Within HSEsol, Td-tungsten ditelluride is found to have a total magnetic moment of 0.00 μB per formula unit.
Within HSE06 hybrid DFT, YAuO2 (R-3m) is found to have a total magnetic moment of 0.00 μB per formula unit.
Pd₂ZrAl (P4/mmm) was studied in r2SCAN meta-GGA, where its total magnetic moment equals 0.46 μB per formula unit.
Within r2SCAN meta-GGA, Fe₂PtPd (Pmmm) (remark: another spin order may be lower) is found to have a total magnetic moment of 6.95 μB per formula unit.
Within r2SCAN meta-GGA, Pd₄Pt₃Cu₄ (C2/m) is found to have a total magnetic moment of 0.00 μB per formula unit.
Co₅ZnO₈ (F-43m) was studied in RPBE (remark: another spin order may be lower), where its total magnetic moment equals 2.98 μB per formula unit.
NiSiAsO (P4/nmm) was studied in r2SCAN meta-GGA, where its total magnetic moment equals 0.00 μB per formula unit.
Within r2SCAN+rVV10, CsCuNpTe3 (Cmcm) is found to have a total magnetic moment of 0.00 μB per formula unit.
Ti₂Al₅Ag (Amm2) was studied in DFT (PBEsol), where its total magnetic moment equals 0.10 μB per formula unit.
LaIr₃Si₂ (Imma) was studied in DFT (PBE), where its total magnetic moment equals 0.00 μB per formula unit.
Ba₃CaIr₂O₈ (P-3m1) was studied in r2SCAN meta-GGA (remark: another spin order may be lower), where its total magnetic moment equals 1.94 μB per formula unit.
RbPO3 (P212121) was studied in r2SCAN meta-GGA, where its total magnetic moment equals 0.00 μB per formula unit.
Mn₂FeNi₃ (Pmmm) was studied in r2SCAN meta-GGA (remark: another spin order may be lower), where its total magnetic moment equals 11.55 μB per formula unit.
NaLi2Ga9Sn3P12 (P3m1) was studied in r2SCAN+rVV10, where its total magnetic moment equals 0.00 μB per formula unit.
Rh3F4 (P1) was studied in r2SCAN meta-GGA (remark: the magnetic order is undecided), where its total magnetic moment equals 0.18 μB per formula unit.
GeIr₂O₇ (C222₁) was studied in r2SCAN meta-GGA, where its total magnetic moment equals 0.00 μB per formula unit.
Within r2SCAN meta-GGA, ScTaMnCo3 (R3m) is found to have a total magnetic moment of 5.5 μB per formula unit.
Eu₂GeSe₄ (P2₁) was studied in r2SCAN+rVV10, where its total magnetic moment equals 14.0 μB per formula unit.
2H-LiNbS₂ was studied in DFT (PBE), where its total magnetic moment equals 0.00 μB per formula unit.
Within r2SCAN meta-GGA, K₂AsS₃ (P2₁/c) is found to have a total magnetic moment of 0.00 μB per formula unit.
Ag₃AsSe₄ (Pmn2₁) was studied in r2SCAN+rVV10, where its total magnetic moment equals 0.00 μB per formula unit.
NiReO₃ (P-31c) was studied in r2SCAN+U, where its total magnetic moment equals 0.00 μB per formula unit.
EuPd₂Si₂ (I4/mmm) was studied in DFT (PBE) (remark: other calculations of this phase find no net moment), where its total magnetic moment equals 6.80 μB per formula unit.
Rb₂KCeBr₆ (P2₁/c) was studied in r2SCAN+U, where its total magnetic moment equals 1.0 μB per formula unit.